{"formula": "C15H10N2OS", "sg": "P-1", "xc": "r²SCAN+rVV10", "size of the S NMR quadrupolar coupling CQ [MHz]": 27.8, "maximum sulfur nuclear quadrupole resonance (NQR) frequency [MHz]": 14.8}
{"formula": "CaMgSnO4", "sg": "Imma", "xc": "r²SCAN", "size of the Mg NMR quadrupolar coupling CQ [MHz]": 6.33, "maximum magnesium nuclear quadrupole resonance (NQR) frequency [MHz]": 1.69, "electric field gradient (EFG) Vzz at tin nuclei [×10²¹ V/m²]": -12.5, "quadrupole asymmetry parameter for tin": 0.64}
{"formula": "Hf₂TiZn", "sg": "P4/mmm, no. 123", "xc": "r²SCAN", "size of the Ti NMR quadrupolar coupling CQ [MHz]": 17.6, "maximum titanium nuclear quadrupole resonance (NQR) frequency [MHz]": 3.78, "electric field gradient (EFG) Vzz at zinc nuclei [×10²¹ V/m²]": -1.64, "quadrupole asymmetry parameter for zinc": 0.00, "size of the Zn NMR quadrupolar coupling CQ [MHz]": 4.85, "maximum zinc nuclear quadrupole resonance (NQR) frequency [MHz]": 1.46}
{"formula": "Mg5Zn2Al", "sg": "P63/mmc", "xc": "r²SCAN", "size of the Al NMR quadrupolar coupling CQ [MHz]": 4.99, "maximum aluminum nuclear quadrupole resonance (NQR) frequency [MHz]": 1.50}